First-principles data

Q: What does r2SCAN+rVV10 give for AlAuTe<sub>2</sub> (Cc)?
A: The in-plane electron mass is 0.36 m_0, the electron DOS mass m<sub>de</sub> is 0.67 m_0, the N<sub>C</sub> (300 K) is 1.4e+19 per cm³, the spacing of the two lowest CBs is 0.37 eV, the hole effective mass is 0.35 m_0 and the m<sub>h</sub>* (∥ layers) is 0.30 m_0.

Q: What does r2SCAN+rVV10 give for RbN<sub>2</sub>H<sub>6</sub>I (C2/c)?
A: The in-plane electron mass is 0.39 m_0, the electron DOS mass m<sub>de</sub> is 0.39 m_0, the N<sub>C</sub> (300 K) is 6.1e+18 per cm³, the spacing of the two lowest CBs is 1.81 eV, the hole effective mass is 4.8 m_0 and the m<sub>h</sub>* (∥ layers) is 10 m_0.

Task: estimate the r2SCAN+rVV10 result for MgBr6 (P-1).
Answer: in-plane electron mass 0.30 m_0, electron DOS mass m<sub>de</sub> 2.8 m_0, N<sub>C</sub> (300 K) 1.1e+20 per cm³, spacing of the two lowest CBs 0.00 eV, hole effective mass 3.7 m_0 and m<sub>h</sub>* (∥ layers) 4.3 m_0

Q: What does r2SCAN+rVV10 give for Rb<sub>2</sub>H<sub>4</sub>TeO<sub>6</sub> (C2/c)?
A: The in-plane electron mass is 0.59 m_0, the electron DOS mass m<sub>de</sub> is 0.55 m_0, the N<sub>C</sub> (300 K) is 1e+19 per cm³, the spacing of the two lowest CBs is 1.41 eV, the m<sub>h</sub>* (DOS) is 24 m_0 and the effective DOS N<sub>v</sub> (T = 300 K) is 2.9e+21 per cm³.

Task: estimate the r2SCAN+rVV10 result for Hg2CdGeF6 (C2/m).
Answer: in-plane electron mass 0.77 m_0, electron DOS mass m<sub>de</sub> 0.94 m_0, N<sub>C</sub> (300 K) 2.3e+19 per cm³, spacing of the two lowest CBs 2.34 eV, hole effective mass 2.9 m_0 and m<sub>h</sub>* (∥ layers) 4.3 m_0

Q: What does r2SCAN+rVV10 give for PbLaO<sub>5</sub>N (Cm)?
A: The in-plane electron mass is 3.2 m_0, the electron DOS mass m<sub>de</sub> is 5.4 m_0, the N<sub>C</sub> (300 K) is 3.2e+20 per cm³, the spacing of the two lowest CBs is 1.34 eV, the hole effective mass is 2.4 m_0 and the m<sub>h</sub>* (∥ layers) is 1.7 m_0.

Task: estimate the r2SCAN+rVV10 result for C<sub>4</sub>H<sub>12</sub>N<sub>2</sub>O<sub>8</sub>P<sub>2</sub>Zn<sub>2</sub> (P-1).
Answer: in-plane electron mass 0.63 m_0, electron DOS mass m<sub>de</sub> 0.83 m_0, N<sub>C</sub> (300 K) 1.9e+19 per cm³, spacing of the two lowest CBs 1.17 eV, hole effective mass 23 m_0 and m<sub>h</sub>* (∥ layers) 17 m_0

Q: What does r2SCAN+rVV10 give for barium phosphinate (Ccce)?
A: The in-plane electron mass is 0.82 m_0, the electron DOS mass m<sub>de</sub> is 0.77 m_0, the N<sub>C</sub> (300 K) is 1.7e+19 per cm³, the spacing of the two lowest CBs is 0.77 eV, the hole effective mass is 1.8 m_0 and the m<sub>h</sub>* (∥ layers) is 1.8 m_0.